Calculated properties

CuPb3Zr5 in P63/mcm, No. 193 was studied in DFT-PBEsol, where its cell volume V equals 390.2 Å³ and its number of formula units Z equals 2.
rock-salt AsGa was studied in DFT (r2SCAN), where its cell volume V equals 151.8 Å³ and its number of atoms in the cell equals 8.